Simulation summary

formula	symmetry	measured	method	result
CsCl-type TiRu	-	superconducting temperature = 1.07 K (B2)	r²SCAN	EPC constant λ 0.13; Σλ_ν/λ for the three lowest phonon branches (ν = 1–3) 41 %; superconducting transition temperature 0.00 K; anisotropic T$_c$ 0.00 K; electronic heat capacity coefficient renormalised by electron-phonon coupling 1.2 mJ/(K² mol of formula units); spin-summed Fermi-level DOS 0.23 per eV per atom
Y$_3$Au$_2$	P4/mbm, no. 127	-	PBEsol + spin-orbit coupling	EPC constant λ 0.44; Σλ_ν/λ for the three lowest phonon branches (ν = 1–3) 30 %; superconducting transition temperature 0.26 K; anisotropic T$_c$ 0.24 K; McMillan T$_c$ 0.33 K; Allen–Dynes T$_c$ 0.33 K
TaMo3	Immm	-	PBEsol + spin-orbit coupling	EPC constant λ 0.25; Σλ_ν/λ for the three lowest phonon branches (ν = 1–3) 25 %; superconducting transition temperature 0.00 K; anisotropic T$_c$ 0.00 K; electronic heat capacity coefficient renormalised by electron-phonon coupling 5.3 mJ/(K² mol of formula units); spin-summed Fermi-level DOS 0.45 per eV per atom
La$_2$Ru$_2$Ga$_2$C	C2/m, no. 12	-	r²SCAN	EPC constant λ 0.45; Σλ_ν/λ for the three lowest phonon branches (ν = 1–3) 36 %; superconducting transition temperature 0.55 K; anisotropic T$_c$ 0.56 K; McMillan T$_c$ 0.65 K; Allen–Dynes T$_c$ 0.66 K